Simulation summary

compound  space group  method  valence-band density of states mass from G₀W₀ [m_e]
HgMg₂Se₃  Cc, #9  G0W0@r2SCAN, with spin-orbit coupling where it matters, at 300 K  1.39